## YMgNiZn (space group F-43m)
r2SCAN results
unscreened plasma energy of free electrons: 3.59 eV
least unscreened plasma energy over polarisations: 3.53 eV
lowest plasmon: 12.95 eV
plasmonic quality −ε1/ε2 at 633 nm: 0.69
sunlight absorbed by an opaque piece: 37 %
daylight through a 10 nm film: 47 %

## Sc3MgRh2 (space group P4/mmm)
r2SCAN results
unscreened plasma energy of free electrons: 4.16 eV
least unscreened plasma energy over polarisations: 3.61 eV
lowest plasmon: 11.31 eV
plasmonic quality −ε1/ε2 at 633 nm: 0.31
sunlight absorbed by an opaque piece: 43 %
daylight through a 10 nm film: 41 %

## NbVB3 (space group Cmcm)
r2SCAN results
unscreened plasma energy of free electrons: 4.82 eV
least unscreened plasma energy over polarisations: 4.32 eV
lowest plasmon: 23.40 eV
plasmonic quality −ε1/ε2 at 633 nm: 0.09
sunlight absorbed by an opaque piece: 38 %
daylight through a 10 nm film: 22 %

## RbHg2 (space group Imma)
r2SCAN results
unscreened plasma energy of free electrons: 3.66 eV
least unscreened plasma energy over polarisations: 3.24 eV
lowest plasmon: 1.91 eV
width of clear window above plasmon: 0.00 eV
sunlight absorbed by an opaque piece: 56 %
daylight through a 10 nm film: 66 %